Calculated properties

r2SCAN predicts that CGdSi₂W₂Y in Cm has a states at the Fermi level per eV per atom of its element (Gd 5d) of 0.26, a states at the Fermi level per eV per atom of its element (Gd 4f) of 0.025, a states at the Fermi level per eV per atom of its element (Y 4d) of 0.26, a states at the Fermi level per eV per atom of its element (W 5d) of 0.46, a states at the Fermi level per eV per atom of its element (Si 3p) of 0.068 and a states at the Fermi level per eV per atom of its element (C 2p) of 0.047.
HSE06 predicts that Ag₂CdSe₂SiTe₂ in Fmm2 has a formation energy of -0.4 eV/atom.
r2SCAN predicts that Ba3Sc2ZrO9 in P-3m1 has a magnetisation of 0.11 T and a spin polarisation at Fermi level of -100 %.
r2SCAN predicts that K4Eu2UGe4O16 in P-1 has an elastic constant (C24) of -5.5 GPa, an elastic constant (C25) of 4.8 GPa, an elastic constant (C26) of 1.2 GPa, an elastic constant (C34) of -5.1 GPa, an elastic constant (C35) of 3.6 GPa and an elastic constant (C36) of 5.6 GPa.
r2SCAN+U predicts that CoNaO₆SmW in P2₁ has an elastic constant (C46) of -0.5 GPa.
r2SCAN predicts that RhIn3 in P42/mnm (at 6 GPa) has a theoretical band gap of 0.0 eV.
HSE06+BSE predicts that barium aluminate in Ama2 (-1% (001) biaxial strain) has a refractive index at 589 nm with excitons of 1.795. In experiments on unstrained BaAl2O4 (P63), the refractive index is 1.683 (at 589 nm).
r2SCAN gives Ag₅AuF₄ in Cm (remark: signs depend on the cell's orientation) a piezoelectric stress coefficient (e11) of 0.14 C/m², a piezoelectric stress coefficient (e12) of 0.19 C/m², a piezoelectric stress coefficient (e13) of -0.15 C/m², a piezoelectric stress coefficient (e15) of -0.02 C/m², a piezoelectric stress coefficient (e24) of -0.04 C/m² and a piezoelectric stress coefficient (e26) of -0.02 C/m².
r2SCAN gives Ge₂MoSi₄W₂ in Fmm2 a lattice constant a of 4.600 Å, a lattice constant b of 7.932 Å, a lattice constant c of 13.78 Å, a density of 9.526 g/cm³, a mean distance to the nearest neighbour of 2.600 Å and a mean distance from Mo to its 10 nearest neighbours of 2.641 Å.
r2SCAN predicts that InSc in P4/mmm has a volume of 22 Å³/atom.
SevenNet-l3i5 (machine-learned potential) predicts that BaLaNi₂P₂ in P-3m1 has a lowest optical phonon at the zone centre (negative if imaginary) of 65.88 cm⁻¹.
HSE06 predicts that CaIrSn in P4/nmm has a volume of 23 Å³/atom.
r2SCAN predicts that NdGaO3 in Pnma has a highest polar longitudinal frequency of 649 cm-1.
r2SCAN+rVV10 with HSE06 band edges predicts that TiO₂(100) (P4₂/mnm) on GeO₂(100) (P4₂/mnm) has a valence offset (film less substrate) of 0.22 eV and a conduction offset (film less substrate) of -0.16 eV.
rVV10 predicts that Bi3SbSSeTe4 in Cm (remark: doubtful: the cell and its end members may not have kept one structure) has an energy of mixing from Sb4SSeTe4 and Bi4SSeTe4 in the Cm structure of 8.161 meV/atom.
GLLB-SC gives ordered WTe₀.₂₅S₁.₇₅ in R3m an electron effective mass of 0.60 m_e.
the study of doping limits (r2SCAN+rVV10, against HSE06's band edges) gives Al₂STe₂ in Cc a p-type doping limit above the valence-band top of 0.65 eV.
r2SCAN+rVV10 gives rock-salt terbium bismuthide an electrons per atom (filled shells, Tb 5d) of 2.0, an electrons per atom (filled shells, Bi 6s) of 1.6, a band centre from the Fermi level (filled shells, Bi 6s) of -10.83 eV, an electrons per atom (filled shells, Bi 6p) of 3.8 and a band centre from the Fermi level (filled shells, Bi 6p) of -2.31 eV.
r2SCAN+rVV10 gives PdCoO₂(0001) (R-3m) on top of Bi₂MoO₆(120) (Pca2₁) a shortest distance across of 1.98 Å and an interface dipole of -0.329 eV.
PET-OMat-S (machine-learned potential) gives Cd₃Se₄Sn in P2/c a volume of 25 Å³/atom.
r2SCAN+rVV10 and r2SCAN gives beta-vanadium pentoxide in P2₁/m a strongest Raman line of 981 cm-1, a strongest Raman line percent of area of 15, a strongest Raman line efficiency of 1900 ×10⁻⁹ per cm per sr, a total Raman efficiency of 12000 ×10⁻⁹ per cm per sr and a mean electronic permittivity of 6.11. Experiment gives V2O5 (Pmmn) an electronic permittivity of 4.
r2SCAN gives CoGa₅Ni₄ in P4/mmm a formation energy of -0.3 eV/atom.
r2SCAN predicts that RhSbY in P-62m has a wavelength (dip in reflectance) of 480 nm and a reflectance (dip in reflectance) of 43 %.
r2SCAN gives CuSr in Pnma a nearest neighbours (Cu–Cu) of 2.48 Å and a nearest neighbours (Sr–Cu) of 3.13 Å.